DFT results

Task: estimate the r²SCAN result for Fe3 N8 Sr8 (space group No. 12).
Answer: total magnetic moment per atom 0.00 μB/atom